Calculated properties

Within r2SCAN+D3(BJ), Se$_2$Te$_2$TiZr (Pm, No. 6) is found to have a volume of the conventional unit cell (12 atoms) of 318.1 Å³.
Within r2SCAN, YH3 (Pmmn) is found to have a volume of the conventional unit cell of 70.74 Å³, a number of atoms in the cell of 8 and a volume per atom of 8.843 Å³.